First-principles data

1. YSc2N3 (Cmcm): r2SCAN+D3(BJ) volume of the unit cell 347.8 Å³, number of formula units Z 4